Computed values

Na₃Cr₃SiS₈ in No. 166 by r2SCAN → energy above the convex hull 13 meV/atom, cohesive energy E_c 3.96 eV per atom, ρ 3.02 g/cm³